According to r2SCAN and r2SCAN+rVV10, ordered Mg₀.₅Zn₀.₅Te (Pmc2₁, No. 26) (remark: signs depend on the cell's orientation) has an ionic contribution to the Pockels coefficient r33 of 0.06 pm/V, an ionic contribution to the Pockels coefficient r23 of 0.07 pm/V, an ionic contribution to the Pockels coefficient r42 of 0.05 pm/V, an ionic contribution to the Pockels coefficient r13 of 0.13 pm/V and an ionic contribution to the Pockels coefficient r51 of -0.02 pm/V.